{"compound": "monoclinic Cm2SeCl4", "space_group": "C2/c", "method": "r2SCAN+rVV10", "formation energy [eV per atom]": -2.48}
{"compound": "tetragonal SrSe2", "space_group": "I4/mcm", "system": "temperature: 300 K", "method": "r2SCAN+rVV10", "cubic forces at classical thermal displacements percent of harmonic": 20, "four phonon percent of heat carrying phonons scattering": 9, "tunnelling percent of conductivity": 5}
{"compound": "Ba4RuIr2O10", "space_group": "Cmc21", "method": "HSE06 hybrid DFT", "calculated band gap [eV]": 1.35}
{"compound": "film of cubic Ca3SnO (110) on α-SnWO4 (110)", "method": "r2SCAN+rVV10", "work of separation [J/m²]": 1.58, "shortest distance across [Å]": 2.26}
{"compound": "Ca2Rh4InSb3", "space_group": "C222", "system": "Bi substituting for Sb (4-fold site), 1 in 9", "method": "AM05", "density of states within about 0.4 eV of the Fermi level [states/eV per atom]": 0.604}
{"compound": "orthorhombic GaKF4", "space_group": "Pnma", "method": "r2SCAN meta-GGA", "electron mass (along c) [m_e]": 0.54, "electron mass (along b) [m_e]": 0.56, "electron mass (along a) [m_e]": 0.70}
{"compound": "tetragonal ZnMgLaGe2", "space_group": "I-4m2", "method": "r2SCAN meta-GGA", "states at the Fermi level [per eV per atom]": 0.41}
{"compound": "CoIrGa2", "space_group": "P4/mmm", "method": "r2SCAN meta-GGA", "nearest neighbours (Co–Ga) [Å]": 2.49, "nearest neighbours (Ir–Ga) [Å]": 2.62}